Ge2Sb2S5 (space group P-3m1)
functional: HSE06 + spin-orbit coupling
intrinsic a-axis conductivity normalised by the relaxation time τ at room temperature: 2.0 ×10¹⁸ per Ω m s
intrinsic a-axis conductivity normalised by the relaxation time τ at 600 K: 7.3 ×10¹⁸ per Ω m s
intrinsic a-axis conductivity normalised by the relaxation time τ at 900 K: 13 ×10¹⁸ per Ω m s
undoped conductivity σ along lattice vector c divided by scattering time τ at room temperature: 1.2 ×10¹⁸ per Ω m s
undoped conductivity σ along lattice vector c divided by scattering time τ at 600 K: 3.3 ×10¹⁸ per Ω m s
undoped conductivity σ along lattice vector c divided by scattering time τ at 900 K: 4.5 ×10¹⁸ per Ω m s

AgTe₄Se₇ (space group Cm, monoclinic)
functional: r2SCAN+rVV10
unscreened plasma frequency: 1.55 eV
rms Fermi velocity ⟨v_F²⟩^(1/2): 2.73 ×10⁵ m/s
λ × ρ0: 61.7 ×10⁻¹⁶ Ω m²
min. plasma freq.: 1.06 eV
highest plasma frequency ωp in any direction: 1.93 eV
ρλ along the most favorable axis: 42.0 ×10⁻¹⁶ Ω m²